Task: estimate the r2SCAN+U result for NaMnCrF6 [P321].
Answer: unit cell volume (27 atoms) 348.6 Å³

Task: estimate the PET-OMat-S (machine-learned potential) result for Na2AuBi3ZrS8 [C2/m].
Answer: cell volume 761.6 Å³ and number of formula units Z 2

Task: estimate the revTPSS result for TaWMoAs3 [P3m1].
Answer: unit-cell volume 97.44 Å³ and number of atoms in the cell 6

Task: estimate the r2SCAN+rVV10 result for IrPd2PtCu4As [Amm2].
Answer: conventional cell volume 247.0 Å³ and number of formula units Z 2

Task: estimate the DFT-PBE result for fcc Cd.
Answer: cell volume (4 atoms) 88.95 Å³

Task: estimate the r2SCAN+U result for Mg8CdMo15O32 [Cm].
Answer: unit cell volume (112 atoms) 1359 Å³

Q: What does DFT-r2SCAN give for NbMoO5 [P4/nmm]?
A: The unit-cell volume is 196.0 Å³ and the number of atoms in the cell is 14.

Q: What does SevenNet-l3i5 (machine-learned potential) give for delafossite CuScO2 [R-3m]?
A: The unit cell volume (hexagonal axes) is 156.5 Å³ and the number of atoms in the cell is 12.